Simulation summary

Au2NbVS4 (P-6m2, #187) / DFT (r2SCAN) / density of states at the Fermi energy: 0.033 per eV per atom
MnPt6Au (P4/mmm, #123) / DFT (r2SCAN) / density of states at the Fermi energy: 0.82 per eV per atom
LaMg2Ge (P4/mmm) / DFT (r2SCAN) / density of states at the Fermi energy: 0.41 per eV per atom
Mg2Rh3In (Cmmm, #65) / DFT (r2SCAN) / density of states at the Fermi energy: 0.38 per eV per atom
Ti4CP2 (Pbam, #55) / DFT (r2SCAN) / density of states at the Fermi energy: 0.71 per eV per atom
BaAg2Au (R-3m, #166) / DFT (r2SCAN) / density of states at the Fermi energy: 0.40 per eV per atom
Ti5Zn2Sn (I4/mmm) / DFT (r2SCAN) / density of states at the Fermi energy: 0.64 per eV per atom
ZrTi4N6 (Cmcm) / DFT (r2SCAN) / density of states at the Fermi energy: 0.35 per eV per atom